DFT results

At the PBE level, cubic Hf3N4 [I-43d, #220] shows a volume of the unit cell (28 atoms) of 441.2 Å³ and a volume per atom of 15.76 Å³.

According to r²SCAN, Gd2AgIn3 [Pmm2] has a volume of the unit cell (6 atoms) of 148.5 Å³ and a volume per atom of 24.75 Å³.

According to r2SCAN+rVV10, cubic double perovskite TaAlSr2O6 has a volume of the unit cell of 468.4 Å³ and a number of atoms in the cell of 40.

At the r2SCAN+rVV10 level, hexagonal Al3ZnTi2 [P63/mmc, #194] shows a volume of the unit cell (Z = 2) of 184.4 Å³.

According to r²SCAN, monoclinic InTlNa2Br4 [P2/m, #10] has a volume of the unit cell of 250.8 Å³ and a number of formula units Z of 1.

At the PBE level, LiCaGaF6 [P-31c] shows a volume of the unit cell of 228.0 Å³, a number of formula units Z of 2 and a volume per atom of 12.67 Å³.

At the MACE-MPA-0+D3(BJ) (machine-learned potential) level, orthorhombic SnSiO4 [Imm2, #44] shows a volume of the unit cell of 492.2 Å³ and a number of formula units Z of 4.

At the r2SCAN+U level, Cs4Ag3NpBr12 [Im-3m] shows a volume of the unit cell of 1393 Å³, a number of formula units Z of 2 and a volume per atom of 34.83 Å³.

According to r²SCAN, rhombohedral Cu5Li2S5 [R3m, #160] has a volume of the unit cell (hexagonal axes, 72 atoms) of 1143 Å³ and a volume per atom of 15.88 Å³.

According to r²SCAN, Zr3SiAs [Cmcm] has a volume of the unit cell of 418.7 Å³ and a number of atoms in the cell of 20.

At the PBEsol level, tetragonal β-Bi2O3 shows a volume of the unit cell (20 atoms) of 335.1 Å³ and a volume per atom of 16.75 Å³.

At the HSE06 level, monoclinic SrSbO3 [C2/m, #12] shows a volume of the unit cell (Z = 4) of 286.0 Å³ and a volume per atom of 14.30 Å³.

At the r²SCAN level, monoclinic ordered IrGe0.5Si0.5 [P21/m, #11] shows a volume of the unit cell (8 atoms) of 119.4 Å³.

At the rSCAN level, cubic PdPtMg2 [Fm-3m, #225] shows a volume of the unit cell of 248.2 Å³, a number of formula units Z of 4 and a volume per atom of 15.51 Å³.

According to HSE06, tetragonal ordered Ga0.5Al0.5Sb [I-42d, #122] has a volume of the unit cell (16 atoms) of 466.1 Å³ and a volume per atom of 29.13 Å³.

At the PBE level, V4AlC3 MAX phase [P63/mmc] shows a volume of the unit cell (Z = 2) of 169.1 Å³.

At the PBEsol level, orthorhombic Al3CuNiIr [Cmcm, #63] shows a volume of the unit cell of 313.1 Å³ and a number of formula units Z of 4.

According to r2SCAN+SOC, trigonal Ge4Si7C [P3m1, #156] has a volume of the unit cell (Z = 1) of 232.0 Å³ and a volume per atom of 19.33 Å³.

At the r²SCAN level, hexagonal In3Pt2La3 [P-62m, #189] shows a volume of the unit cell of 211.8 Å³, a number of formula units Z of 1 and a volume per atom of 26.48 Å³.

According to MACE-MPA-0 (machine-learned potential), monoclinic TiSiO4 [P2, #3] has a volume of the unit cell of 290.4 Å³, a number of formula units Z of 3 and a volume per atom of 16.13 Å³.

At the SCAN+rVV10 level, tetragonal SnGeO4 [I-4m2, #119] shows a volume of the unit cell of 143.3 Å³, a number of formula units Z of 2 and a volume per atom of 11.94 Å³.

According to r²SCAN, Al2S3 [C2/c] has a volume of the unit cell (Z = 4) of 356.9 Å³.

At the r2SCAN+rVV10 level, RbYCdO3 [Cmcm] shows a volume of the unit cell of 451.4 Å³, a number of atoms in the cell of 24 and a volume per atom of 18.81 Å³.

At the r²SCAN level, tetragonal AlGa2 [P4/mmm, #123] shows a volume of the unit cell (3 atoms) of 52.95 Å³.